Q: What does r²SCAN give for Sm2Mn2Fe15 in R-3m?
A: The mean Bader charge (Sm) is 1.45 e, the mean Bader charge (Mn) is 0.33 e and the mean Bader charge (Fe) is -0.24 e.

Q: What does r²SCAN give for WPt6Ga in P4/mmm?
A: The field gradient Vzz (Ga) is 0.84 ×10²¹ V/m², the field gradient's asymmetry (Ga) is 0.00, the quadrupole coupling size (Ga) is 3.47 MHz and the highest NQR line (Ga) is 1.74 MHz.